Simulation summary

Q: What does r²SCAN+rVV10 give for Tl3U3NpS8 (R-3m)?
A: The magnetic moment is 0.8 μB/atom.

Q: What does r²SCAN give for LiCuRhF6 (C2/c)?
A: The magnetic moment is 0.0 μB/atom.